Simulation summary

SrY2Ag2Au (I4mm)
functional: HISS
unit-cell volume (Z = 4): 616.1 Å³
volume per atom: 25.67 Å³

Sm3Ir (Pnma, No. 62)
functional: r²SCAN
volume of the unit cell: 456.3 Å³
number of formula units Z: 4

In4AlAs5 (R3m, No. 160)
functional: PET-OMAD-S (machine-learned potential)
unit cell volume (hexagonal axes, 30 atoms): 814.5 Å³

Y2Ti2Ge2N (I4/mmm)
functional: r²SCAN
unit cell volume: 254.9 Å³
number of atoms in the cell: 14
volume per atom: 18.21 Å³

L12 Pt3Ge
functional: MS2
unit cell volume (4 atoms): 59.49 Å³

Sc4Pd2Zn (R-3m, No. 166)
functional: r²SCAN
unit-cell volume (hexagonal axes): 417.5 Å³
number of atoms in the cell: 21

SnSi5 (P3m1, No. 156)
functional: PET-OMat-S (machine-learned potential)
unit cell volume: 136.1 Å³
number of atoms in the cell: 6

Hf4Mo3C3N4 (I4mm, No. 107)
functional: PET-OMat-S (machine-learned potential)
volume of the unit cell: 317.6 Å³
number of atoms in the cell: 28
volume per atom: 11.34 Å³

Cu2Nb3Se6 (Cmc2_1, No. 36)
functional: r2SCAN+rVV10
unit cell volume (Z = 4): 865.5 Å³

BiTa6O10(AsO4)5 (P-4, No. 81)
functional: r2SCAN+rVV10
cell volume (Z = 1): 515.8 Å³

Pb2Sn2SeS3 (Cmmm)
functional: r2SCAN+rVV10
unit cell volume (16 atoms): 413.8 Å³

La3Fe2Ge2 (Immm, No. 71)
functional: PET-OMat-S (machine-learned potential)
cell volume V: 332.5 Å³
number of formula units Z: 2